Computed values

crystal  symmetry  system  functional  remark  result
potassium octahydrotriborate  P2₁/m  -  DFT-HSE06  -  computed band gap 7.36 eV
PbSO3  P21/m  -  DFT-r2SCAN  -  elastic constant (C46) 2.3 GPa
HgInUCl6  P-31c  -  r2SCAN+rVV10  -  electrons per atom (filled shells, Hg 5d) 10; band centre from the valence band top (filled shells, Hg 5d) -4.26 eV; electrons per atom (filled shells, In 5s) 1.9; band centre from the valence band top (filled shells, In 5s) -2.52 eV; electrons per atom (filled shells, In 5p) 0.6; electrons per atom (filled shells, U 6d) 2.4
Ga₀.₈₁₂₅In₀.₁₈₇₅As/InP₀.₃₁₂₅As₀.₆₈₇₅ on a (001) InP substrate  -  -  HSE06 + SOC  -  electron barrier from the first layer into the second -0.108 eV; hole barrier from the first layer into the second 0.112 eV; computed first layer's gap 0.626 eV; computed second layer's gap 0.631 eV
Sn₃Si₆C  Imm2  (001)-plane biaxial strain: +1%  PET-OMat-S (machine-learned potential)  -  volume 22.4 Å³ per atom
Ag₂AlO(BO₃)  Pna2₁  -  DFT-r2SCAN  -  net moment 0.00 μB per atom
Pd₉Ga₂Te  P4/mmm  -  DFT-r2SCAN  -  plasma frequency 2.55 eV; rms Fermi velocity 2.41 ×10⁵ m/s; resistivity times mean free path 21.0 ×10⁻¹⁶ Ω m²; lowest plasma frequency 2.42 eV; highest plasma frequency 2.61 eV; resistivity times mean free path along best axis 20.1 ×10⁻¹⁶ Ω m²
Ca2Eu2As2O  Cmm2  2 + 2 superlattice  DFT-HSE06  doubtful  computed band gap 0.82 eV
Heusler Ni₂MnGe  -  -  DFT-r2SCAN  -  energy of formation -0.29 eV per atom
Sc₄CoNi₂Cu  R3̄m  -  DFT-r2SCAN  -  elastic constant (C11) 177 GPa; elastic constant (C12) 68.8 GPa; elastic constant (C13) 67.9 GPa; elastic constant (C33) 177 GPa; elastic constant (C44) 54.5 GPa; elastic constant (C14) -0.9 GPa
Mg2MnF6  P-31m  -  r2SCAN+U  -  mean Bader charge (Mg) 1.79 e; mean Bader charge (Mn) 1.68 e; mean Bader charge (F) -0.88 e
Pb₃O₅  Cmce  -  DFT-r2SCAN  -  energy of formation -1.00 eV per atom
B3 beryllium sulfide  -  conduction-band electrons  HSE06 + SOC  -  highest power factor over relaxation time (300 K) 8.6 ×10¹⁰ W/(m K² s); highest power factor over relaxation time (600 K) 24 ×10¹⁰ W/(m K² s); highest power factor over relaxation time (900 K) 43 ×10¹⁰ W/(m K² s)
Pt₂IrSe₆  C2/m  -  r2SCAN+rVV10  -  width of hyperbolic range 0.00 eV; mean interband ε2 from 800 to 2500 nm 13
InGa2As3  Cc  As vacancy, site 4a at 0.36 0.41 0.11  DD-RSH-CAM  -  transition level above valence band (+1/0) 0.73 eV; transition level below conduction band (+1/0) 0.42 eV; transition level above valence band (0/-1) 0.74 eV; transition level below conduction band (0/-1) 0.41 eV
Ba₂CeAlS₅  Cmc2₁  -  r2SCAN+rVV10  -  energy above hull 37 meV/atom; cohesive energy 5.26 eV/atom; density 4.13 g/cm³